Simulation summary

| compound | symmetry | theory | result |
|---|---|---|---|
| ZnHg2SSe2 | Cmc21, no. 36 | Stillinger-Weber (force field) | unit-cell volume 604.7 Å³; number of formula units Z 4 |
| TaCoNi | Cmcm, no. 63 | MACE-MPA-0 (machine-learned potential) | unit cell volume (Z = 4) 157.4 Å³ |